Pd (space group Fm-3m) by WC → unit cell volume (4 atoms) 58.72 Å³, volume per atom 14.68 Å³
Pt2AuZn3 (space group P4/mmm) by GGA-PBEsol → volume of the conventional unit cell 86.63 Å³, number of formula units Z 1